Crystal  Space group  Theory  Result
InSbTe₃  #8  vdW-DF-cx  volume of the conventional unit cell 314.3 Å³; number of formula units Z 2
Pb₂PrSbO₆  #148  HSE06 hybrid DFT  volume of the conventional unit cell (hexagonal axes) 464.4 Å³; number of formula units Z 3
UFe₂Ge₂  #139  r2SCAN meta-GGA  volume of the conventional unit cell 169.8 Å³; number of atoms in the cell 10; volume per atom 16.98 Å³
Fe₂Ge  #62  r2SCAN meta-GGA  volume of the conventional unit cell 152.4 Å³; number of formula units Z 4; volume per atom 12.70 Å³
SnZrS₂Te₂  #8  HSE06+D3(BJ)  volume of the conventional unit cell 312.9 Å³; number of atoms in the cell 12; volume per atom 26.07 Å³
Na₂ZnSiS₂Se₂  #42  DFT-LDA  volume of the conventional unit cell 739.4 Å³; number of formula units Z 4
InGaAlAs₃  #44  DFT-LDA  volume of the conventional unit cell (Z = 2) 287.4 Å³
K₃AcI₆  #5  r2SCAN+rVV10  volume of the conventional unit cell 978.0 Å³; number of formula units Z 2